DFT results

Ba₂Ni₂Sb₂N (C2/m, #12) was studied in DFT-r2SCAN, where its bulk modulus B0 equals 52 GPa.
Ti₂Co₃In (P4/mmm, #123) was studied in DFT-r2SCAN, where its average Ti Bader charge equals 1.35 e, its average Co Bader charge equals -0.94 e and its average In Bader charge equals 0.12 e.
Within r2SCAN+rVV10, amorphous C55H33Si12 at 2.372 g/cm³ (remark: a learned potential made the glass; the glass is under strong stress) is found to have a p of 12.5 GPa.
Within DFT-r2SCAN, Ru₅Ir (Cm, #8) is found to have an atomic volume of 13.6 Å3/atom.
Within DD-RSH-CAM, Cl_O in AlWO₄ (C2/m, #12) (crystallographic site 4i, (x, y, z) = (0.1, 0, 0.8)) (remark: further charges may be stable) is found to have a charge-state transition level (+/0) referenced to the VBM of 2.07 eV and a charge-state transition level (+/0) under the CBM of 0.90 eV.
Within DFT-HSE06, Na2Cd2F7 (Cmmm) is found to have a calculated band gap in one spin channel of 6.54 eV.
Y2ZnAlC (P4/mmm) was studied in PET-OMat-S (machine-learned potential), where its G_VRH equals 62.27 GPa, its Young's modulus E in the Hill approximation equals 150.8 GPa, its single-crystal elastic constant C11 equals 183.3 GPa, its single-crystal elastic constant C12 equals 29.33 GPa, its single-crystal elastic constant C13 equals 34.59 GPa and its single-crystal elastic constant C33 equals 222.8 GPa.
Mg₁₄CoMnO₁₆ (Pmmm, #47) was studied in r2SCAN+U, where its DOS effective mass md* of the conduction band equals 16 mₑ, its conduction-band effective DOS at room temperature equals 1.6e+21 per cm³, its separation between the lowest conduction band and the next one of the same spin equals 0.82 eV, its effective hole mass equals 2.6 mₑ, its mdh* equals 3.8 mₑ and its valence band effective density of states Nv at room temperature equals 1.9e+20 per cm³.
IrNiCuAl₃ (P4mm, #99) was studied in DFT (LDA), where its E_form equals -0.64 eV atom⁻¹.
Within r2SCAN+rVV10 with HSE06 band edges, Y on Cd's site in wurtzite CdTe (P63mc) (in the growth that favours it most) is found to have a formation energy ΔEf with the Fermi level at the center of the bandgap of 0.82 eV.
Within DFT-r2SCAN, Mn₃Pd₁₂Au (P4/mmm, #123) is found to have a maximum local spin magnetic moment μ_spin within a sphere of 4.19 Bohr magnetons.
the hexagonal La (0001)/cubic Ca₃BiN (110) interface was studied in r2SCAN+rVV10 with HSE06 band edges (remark: this method failed a lab check: a barrier's change between two metals on one substrate), where its φBn equals 0.02 eV.
Within r2SCAN+U, Y4NiCr3O12 (P-1) is found to have an E_above_hull of 4 meV atom⁻¹ and a mass density of 5.78 g/cm^3.
Within DFT-r2SCAN, stannic pyrophosphate (SnP₂O₇) (P2₁/c, #14) is found to have a Pugh's ductility index (B/G) of 1.40, a longitudinal wave speed cL of 4.98 km s⁻¹, a shear sound velocity of 3.01 km s⁻¹, an average sound speed v_avg of 3.33 km s⁻¹, a TD of 415 K and a κL,min of 1.1 W/(m·K).
Within DFT-r2SCAN, BaCaMg₆ (Amm2, #38) is found to have a reflectivity at 450 nm of 69 %, a reflectivity at 550 nm of 75 %, a reflectivity at 633 nm of 77 % and a reflectivity at 650 nm of 78 %.
Within DFT-HSE06, PrH₂Cl (R3̄m, #166) (remark: 4f levels left out) is found to have a calculated minimum vertical gap between the valence and conduction bands of 2.72 eV.
Within r2SCAN with HSE06 band edges, Mnᵢ in hafnium dioxide (HfO₂) (Pca2₁, #29) (remark: further charges may be stable) is found to have a N_unpaired (q = +4) of 3, a N_unpaired (q = +3) of 2, a N_unpaired (q = +2) of 1, a N_unpaired (q = -1) of 0.00, a N_unpaired (q = -2) of 1 and a N_unpaired (q = -3) of 0.00.
Within DFT-r2SCAN, MgHfCoNi (F4̄3m, #216) is found to have an unscreened free-electron (Drude) plasma energy of 4.21 eV, a lowest plasmon energy of 14.59 eV, a plasmonic figure of merit −ε′/ε″ at 633 nm of 0.04, a total solar absorptance of an opaque surface of 45 %, a visible transmittance T_vis at a film thickness of 10 nm of 28 % and an average interband dielectric loss factor ε″ over the 800–2500 nm band of 25.
Sr₂InSn₆ (Immm, #71) was studied in DFT-r2SCAN, where its Drude plasma energy ħΩ_p equals 4.43 eV, its root-mean-square Fermi velocity equals 7.95 ×10⁵ m/s, its λ × ρ0 equals 20.8 ×10⁻¹⁶ Ω m², its ħω_p,min equals 3.61 eV, its maximum plasma frequency equals 4.86 eV and its ρλ along the most favorable axis equals 17.8 ×10⁻¹⁶ Ω m².
Within DFT-r2SCAN, HfPdPtGa (F4̄3m, #216) is found to have an E_form of -0.86 eV atom⁻¹.
La5Mg4Zn4 (I4/m) was studied in DFT-r2SCAN, where its spectral width of the hyperbolic regime equals 0.00 eV and its average interband dielectric loss factor ε″ over the 800–2500 nm band equals 49.
Sc₃S (Cmcm, #63) was studied in DFT-r2SCAN, where its mean linear CTE at room temperature equals 12.4 ppm/°C, its coefficient of thermal expansion at room temperature in the full quasiharmonic approximation equals 13.1 ppm/°C, its thermal expansivity due to electrons equals 0.1 ppm/°C, its mean Gruneisen coefficient γ(300 K) equals 1.36, its (∂P/∂T)_V at room temperature equals 2.6 MPa/K and its zero-point lattice expansion ΔV/V equals 0.57 % of volume.
Within DFT-r2SCAN, Zn8SeTe7 (P3m1) is found to have a lowest zone-center optical phonon frequency (negative if imaginary) of 21.36 cm-1.
Within r2SCAN+rVV10, Rh(NH3)3Cl3 (P21/m) is found to have a Bader volume averaged over Rh sites of 12.9 Å3, a Bader volume averaged over N sites of 13.3 Å3, a Bader volume averaged over H sites of 3.3 Å3 and a Bader volume averaged over Cl sites of 29.1 Å3.